When Hf4TiSn3O16 (P2, monoclinic) is calculated with r2SCAN with the gap of HSE06, with independent particles, the largest principal refractive index in the long-wavelength limit is 2.05 and the E_0 (Wemple-DiDomenico model) is 9.8 eV.